Formula	Space group	System	Theory	Remark	Highest power factor over relaxation time (300 K) [×10¹⁰ W/(m K² s)]	Highest power factor over relaxation time (600 K) [×10¹⁰ W/(m K² s)]	Highest power factor over relaxation time (900 K) [×10¹⁰ W/(m K² s)]
ScAgSn	P-62m, No. 189	electrons as charge carriers	r²SCAN + SOC	The undoped crystal's own electrons and holes change the coefficient by 10 μV/K or more up to 10²¹ per cm³ at 300 K, up to 10²¹ at 600 K and up to 10²¹ at 900 K, and the second set's often at heavier doping and lower temperature too. Those values, of which some even have their sign reversed, hang on the overlap, and on giving electrons and holes the same relaxation time. r2SCAN can close a real gap. HSE06 gives these bands no gap	0.50	0.91	0.66
Rb3Er(PO4)2	P-3m1, No. 164	electrons as charge carriers	r²SCAN + SOC	-	2.8	7.7	14